crystal  symmetry  theory  result
Ba<sub>2</sub>Sr<sub>6</sub>Cu<sub>3</sub>Co<sub>5</sub>O<sub>24</sub>  P2, No. 3  r2SCAN+U  unit cell volume (Z = 1) 462.4 Å³
HfN  P63/mmc  SevenNet-0 (machine-learned potential)  volume of the unit cell (Z = 2) 46.79 Å³
Hg<sub>6</sub>S<sub>5</sub>Se  P-3m1, No. 164  GGA-PBEsol  unit cell volume (Z = 1) 249.6 Å³
Co2ClF3  R-3m  r2SCAN+U+rVV10  unit cell volume (hexagonal axes) 297.7 Å³; number of atoms in the cell 18; volume per atom 16.54 Å³
Y<sub>6</sub>Rh<sub>5</sub>Pt  Cmmm, No. 65  r2SCAN meta-GGA  cell volume V (Z = 2) 483.1 Å³
Sn<sub>3</sub>SiO<sub>8</sub>  Cmmm, No. 65  GGA-PBEsol  cell volume V 264.4 Å³; number of formula units Z 2
ordered In<sub>0.5</sub>Ga<sub>0.5</sub>P<sub>0.5</sub>Sb<sub>0.5</sub>  P3m1, No. 156  r2SCAN+D3(BJ)  unit-cell volume 107.2 Å³; number of atoms in the cell 4
LaAsO4  I41/amd  GGA-PBEsol  unit cell volume 359.5 Å³; number of formula units Z 4
Lu<sub>2</sub>ZnNi<sub>2</sub>  Immm, No. 71  GGA-PBEsol  unit-cell volume 167.5 Å³; number of formula units Z 2; volume per atom 16.75 Å³
Cd<sub>3</sub>Zn<sub>2</sub>Te<sub>5</sub>  I-4m2, No. 119  HSE06 hybrid DFT  unit cell volume 654.2 Å³; number of formula units Z 2; volume per atom 32.71 Å³
Cs<sub>2</sub>BiReO<sub>6</sub>  R3, No. 146  r2SCAN meta-GGA  cell volume (hexagonal axes) 618.9 Å³; number of atoms in the cell 30; volume per atom 20.63 Å³
TaCo<sub>3</sub>Ga<sub>2</sub>  P-3m1, No. 164  GGA-PBEsol  volume of the conventional unit cell 73.98 Å³; number of formula units Z 1; volume per atom 12.33 Å³
YGa<sub>2</sub>AlO<sub>6</sub>  Cm, No. 8  r2SCAN meta-GGA  cell volume (Z = 2) 230.8 Å³
ZrMo<sub>3</sub>Se<sub>2</sub>Te<sub>6</sub>  P3m1, No. 156  rev-vdW-DF2  cell volume V 301.6 Å³; number of formula units Z 1; volume per atom 25.13 Å³
TaNb<sub>5</sub>C<sub>3</sub>  R3, No. 146  GGA-PBEsol  volume of the conventional unit cell (hexagonal axes, Z = 3) 372.1 Å³
Mn<sub>2</sub>Ir<sub>3</sub>Au<sub>2</sub>  I4/mmm, No. 139  r2SCAN meta-GGA  conventional cell volume 211.3 Å³; number of formula units Z 2; volume per atom 15.09 Å³
K2Ni3PdF12  R-3m  r2SCAN+U  volume of the conventional unit cell (hexagonal axes) 808.4 Å³; number of formula units Z 3
Pt2IrTe6  C2/m  r2SCAN+rVV10  unit cell volume 482.8 Å³; number of atoms in the cell 18
filled skutterudite PrRu₄P₁₂  -  r2SCANh  cell volume V 522.2 Å³; number of atoms in the cell 34
Au<sub>5</sub>In  Pmm2, No. 25  DFT-LDA  volume of the conventional unit cell 210.2 Å³; number of atoms in the cell 12
B2 SnTe  -  HSE06 hybrid DFT  unit cell volume 57.68 Å³; number of atoms in the cell 2
NaTlTe<sub>2</sub>  I4/mcm, No. 140  r2SCAN+rVV10  cell volume 498.4 Å³; number of atoms in the cell 16
Fe<sub>3</sub>RuGa<sub>2</sub>  P1, No. 1  PET-OMat-S (machine-learned potential)  unit-cell volume 155.9 Å³; number of atoms in the cell 12
K<sub>3</sub>Al<sub>5</sub>Te<sub>8</sub>  C2, No. 5  r2SCAN+rVV10  unit cell volume (32 atoms) 1001 Å³